Calculated properties

C6Cs2IrLiN6 (Fm-3m) was studied in r²SCAN, where its bulk over shear modulus equals 5.41, its longitudinal sound speed equals 3.22 km/s, its transverse sound speed equals 1.24 km/s, its mean sound speed equals 1.41 km/s, its Debye temperature equals 156 K and its minimum lattice thermal conductivity equals 0.44 W/(m K). S2Se3TeZn6 (P1) was studied in r²SCAN, where its formation energy equals -0.83 eV/atom. Within r²SCAN, AgCa2Cu3P4 (P-4m2) is found to have a colour CIELAB (L*) of 65, a colour CIELAB (a*) of -1, a colour CIELAB (b*) of -4 and a colour CIELAB (C*) of 4. Within r²SCAN shifted to the HSE06 gap, FrK2PtO2 (Pnnm) is found to have a refractive index at 589 nm (along a) of 1.95, a refractive index at 589 nm (along b) of 2.01 and a refractive index at 589 nm (along c) of 1.88. Within MN12-SX, MgCd2S2Se (Imm2) (at 1 GPa) is found to have a calculated band gap of 2.37 eV. Within r²SCAN, B5CaNaO9 (P21/c) is found to have a mean Bader charge (Na) of 0.90 e, a mean Bader charge (Ca) of 1.68 e, a mean Bader charge (B) of 2.43 e and a mean Bader charge (O) of -1.63 e. Within r²SCAN, HoNiGe3 (Cmmm) is found to have a density of 8.32 g/cm³, an energy above competing phases of -14 meV/atom and a states at Fermi level of 0.25 per eV per atom. Within r²SCAN+rVV10, C6H4BF3O2 (P21/c) is found to have an electrons per atom (filled shells, O 2p) of 4.9, a band centre from the valence band top (filled shells, O 2p) of -4.19 eV, an electrons per atom (filled shells, F 2p) of 5.3 and a band centre from the valence band top (filled shells, F 2p) of -5.56 eV. Within r²SCAN with HSE06 band edges, In_{i} in InO4V-V (remark: further charges may be stable) is found to have an emission width at 300 K (hole capture at charge +2) of 0.45 eV. Within r²SCAN+D3(BJ), a two-dimensional structure of AsClSe (P63mc) (5 layers) is found to have a cleavage energy of 0.49 J/m2. GaLaNiPd (P-6m2) was studied in r²SCAN, where its unscreened plasma energy of free electrons equals 4.77 eV, its least unscreened plasma energy over polarisations equals 3.69 eV, its lowest plasmon equals 12.60 eV, its sunlight absorbed by an opaque piece equals 40 %, its daylight through a 10 nm film equals 30 % and its width of hyperbolic range equals 0.00 eV. Within HSE06, Cl5CsI2 (P-1) is found to have a calculated least direct gap of 2.61 eV and a calculated band gap with spin-orbit coupling of 2.47 eV.